Values from experiment

[experimental] Ce(Ni0.935Pd0.065)2Ge2 (tetragonal, approximate, zero field, C/T extrapolated to 0 K with square-root T law below 1 K): Sommerfeld coefficient = 695 mJ/(mol K²)
[experimental] UPd2Si2 (I4/mmm, ThCr2Si2 type, approximate): Sommerfeld coefficient = 30 mJ/(mol K²)
[experimental] Mg (P63/mmc, hcp): Sommerfeld coefficient = 1.32 mJ/(mol K²)
[experimental] Zr (hex): Sommerfeld coefficient = 2.8 mJ/(mol K²)
[experimental] Nb: Sommerfeld coefficient = 7.32 mJ/(mol K²)
[experimental] CeIn3 (Pm-3m, AuCu3 type, approximate value): Sommerfeld coefficient = 130 mJ/(mol K²)
[experimental] ZrCo2Zn20 (Fd-3m, CeCr2Al20 type): Sommerfeld coefficient = 24.8 mJ/(mol K²)
[experimental] Pt (data below 1 K): Sommerfeld coefficient = 6.9 mJ/(mol K²)